First-principles data

1. AgTaCl6 (R-3, No. 148): r2SCAN+rVV10 ab-plane hole mass 2.5 m_0, effective hole mass along the crystallographic c axis 5.1 m_0
2. Rb2Np(PO4)2 (P-3): DFT (r2SCAN) ab-plane hole mass 22 m_0
3. Rb2Ag2GeSe4 (Fddd, No. 70): r2SCAN+rVV10 effective hole mass along the crystallographic c axis 0.62 m_0, hole effective mass along the b axis 1.8 m_0, a-axis hole mass m_h,a 7.1 m_0
4. Pb6O(BO3)3F (Pbcm): DFT (r2SCAN) effective hole mass along the crystallographic c axis 1.3 m_0, a-axis hole mass m_h,a 4.9 m_0, hole effective mass along the b axis 41 m_0
5. Mg2GaO2(BO3) (Pbam, No. 55): DFT (r2SCAN) a-axis hole mass m_h,a 2.8 m_0, effective hole mass along the crystallographic c axis 3.0 m_0, hole effective mass along the b axis 9.3 m_0
6. TlFe2AuCl8 (P-1, No. 2): r2SCAN+U+rVV10 effective mass of holes at 3° to the ac-plane normal 5.6 m_0, effective hole mass along a direction 23° from the a axis 14 m_0, hole mass along an axis tilted 13° from [10−1] 21 m_0
7. C10H4O2S4 (P-1, No. 2): r2SCAN+rVV10 hole mass along an axis tilted 20° from [110] 2.7 m_0, hole mass along an axis tilted 13° from [1−10] 3.2 m_0, hole effective mass m_h* at 9° from [001] 12 m_0
8. Ra2PbSe3 (Immm): r2SCAN+rVV10 hole effective mass along the b axis 0.60 m_0, effective hole mass along the crystallographic c axis 1.6 m_0, a-axis hole mass m_h,a 1.9 m_0
9. TlBO2 (P41): DFT (r2SCAN) ab-plane hole mass 7.0 m_0, effective hole mass along the crystallographic c axis 1.3 m_0
10. Ni(SCN)2 (C2/m, No. 12): r2SCAN+rVV10 hole effective mass along the b axis 0.49 m_0, a-axis hole mass m_h,a 1.7 m_0
11. KCaVCl6 (P-31c, No. 163): r2SCAN+U+rVV10 ab-plane hole mass 9.6 m_0
12. HgHfSe2 (R-3m, No. 166): r2SCAN+rVV10 ab-plane hole mass 0.36 m_0, effective hole mass along the crystallographic c axis 0.27 m_0
13. Os2Ge3 (Pbcn, No. 60): DFT (r2SCAN) hole effective mass along the b axis 0.31 m_0, a-axis hole mass m_h,a 0.56 m_0, effective hole mass along the crystallographic c axis 1.0 m_0
14. YSCl (Pmmn, No. 59): r2SCAN+rVV10 hole effective mass along the b axis 0.25 m_0, a-axis hole mass m_h,a 1.2 m_0
15. Ba2OS (Pmn21, No. 31): r2SCAN+rVV10 a-axis hole mass m_h,a 0.50 m_0, hole effective mass along the b axis 1.4 m_0, effective hole mass along the crystallographic c axis 7.3 m_0
16. KPdPaS3 (Cmcm, No. 63): DFT (r2SCAN) a-axis hole mass m_h,a 0.71 m_0, effective hole mass along the crystallographic c axis 3.8 m_0, hole effective mass along the b axis 38 m_0
17. Cs2EuF6 (P-3m1, No. 164): DFT (r2SCAN) ab-plane hole mass 14 m_0
18. Ga2CrVO6 (R3, No. 146): r2SCAN+U ab-plane hole mass 7.8 m_0, effective hole mass along the crystallographic c axis 5.7 m_0
19. NH4CdCl3 (Pnma, No. 62): r2SCAN+rVV10 a-axis hole mass m_h,a 3.0 m_0, hole effective mass along the b axis 4.2 m_0, effective hole mass along the crystallographic c axis 6.6 m_0
20. K2GeSeS2 (P-1): r2SCAN+rVV10 hole mass along an axis tilted 21° from [11−1] 3.1 m_0, effective mass of holes at 23° to the bc-plane normal 4.1 m_0, hole effective mass m_h* at 19° from [001] 5.3 m_0
21. RbTcBr5 (C2/c, No. 15): r2SCAN+rVV10 effective mass of holes normal to the (100) plane 3.0 m_0, hole effective mass along the b axis 4.3 m_0, effective hole mass along the crystallographic c axis 19 m_0
22. RbLuS2 (R-3m, No. 166): r2SCAN+rVV10 ab-plane hole mass 0.57 m_0, effective hole mass along the crystallographic c axis 4.6 m_0
23. Cs3NaV2Cl9 (C2/m, No. 12): r2SCAN+U+rVV10 hole mass along an axis tilted 15° from [101] 6.8 m_0, hole effective mass along the b axis 44 m_0
24. Al10Si2O19 (Pm, No. 6): DFT (r2SCAN) hole effective mass along the b axis 1.6 m_0